compound, symmetry, case, theory, result
ordered ZnTe0.2Se0.8, I-4m2, -, r2SCAN meta-GGA, position of the strongest Raman peak 235 cm^-1; area percentage of the strongest Raman peak 36; Raman scattering efficiency of the most intense mode 52 ×10⁻⁹ per cm per sr; Raman efficiency summed over all modes 150 ×10⁻⁹ per cm per sr; average electronic dielectric constant 6.75
NbCu3TeSe3, R3m, at 600 K, r2SCAN meta-GGA, phonon thermal conductivity along the a axis 2.1 W/m·K; lattice contribution to the b-axis thermal conductivity 2.1 W/m·K; κ_lat (c axis) 2.3 W/m·K